Simulation summary

crystal & space group & method & result \\
\hline
Sr$_{2}$P$_{2}$O$_{7}$ & P$\bar{1}$ & HSE & volume of the conventional unit cell (Z = 4) 609.4 Å³ \\
RhH & Fm-3m & r²SCAN & cell volume 65.28 Å³; number of formula units Z 4 \\
BaFe$_{4}$O$_{7}$ & Pm & r2SCAN+U & unit cell volume 168.5 Å³; number of atoms in the cell 12 \\
InGa3Al3N7 & R3m & GGA-PBEsol & volume of the unit cell (hexagonal axes) 484.7 Å³; number of formula units Z 3 \\
BaPdSn & P213 & SevenNet-0 (machine-learned potential) & volume of the unit cell (12 atoms) 376.8 Å³ \\
CuAu-ordered InGaP2 & P-4m2 & GFN1-xTB (tight binding) & cell volume 96.25 Å³; number of formula units Z 1 \\
zinc-blende CdS & - & r²SCAN & unit cell volume 203.6 Å³; number of atoms in the cell 8 \\
K$_{2}$AuCuTe$_{2}$ & C2/m & PBEsol+D3(BJ) & conventional cell volume 376.5 Å³; number of formula units Z 2 \\
Ca$_{2}$NCl & R$\bar{3}$m & r²SCAN & cell volume V (hexagonal axes, Z = 3) 227.2 Å³ \\
Pd3Ni4 & R3m & PET-OMat-S (machine-learned potential) & unit cell volume (hexagonal axes, Z = 3) 271.2 Å³ \\
Sr2HfNbO6 & P4/mmm & r²SCAN & volume of the conventional unit cell 135.1 Å³; number of atoms in the cell 10 \\
TlTe & R$\bar{3}$m & r2SCAN+rVV10 & volume of the unit cell (hexagonal axes, Z = 6) 447.0 Å³ \\
Al2SiO5 & Pnnm & HSE & conventional cell volume 341.7 Å³; number of atoms in the cell 32 \\
GeSe & Cmcm & r2SCAN+rVV10 & unit cell volume (8 atoms) 181.8 Å³ \\
BiSb3SeTe5 & Imm2 & GGA-PBEsol & volume of the conventional unit cell 603.6 Å³; number of formula units Z 2 \\
HfZrGe$_{2}$O$_{8}$ & C222 & r²SCAN & cell volume (24 atoms) 295.7 Å³ \\
RbK3Cl5 & C2/m & r2SCAN+rVV10 & volume of the unit cell 1263 Å³; number of atoms in the cell 36; volume per atom 35.08 Å³ \\
NiZnAs & F$\bar{4}$3m & mBEEF & unit-cell volume 175.2 Å³; number of formula units Z 4 \\
In2Sn2BiSb & P-4m2 & GGA-PBEsol & unit cell volume (6 atoms) 191.7 Å³; volume per atom 31.95 Å³ \\
ZnTa$_{2}$O$_{6}$ & C2/m & r²SCAN & unit cell volume (Z = 2) 220.0 Å³ \\
Ge$_{3}$Te$_{4}$ & R$\bar{3}$m & r²SCAN & conventional cell volume (hexagonal axes) 588.8 Å³; number of formula units Z 3 \\
SrCaNi$_{2}$C$_{2}$ & Fmmm & vdW-DF-cx & conventional cell volume 796.1 Å³; number of atoms in the cell 48 \\
Sn$_{4}$N & Cmmm & r²SCAN & volume of the unit cell (Z = 2) 230.9 Å³ \\
LuNiO2 & P21/m & r2SCANh & unit cell volume (Z = 2) 114.0 Å³ \\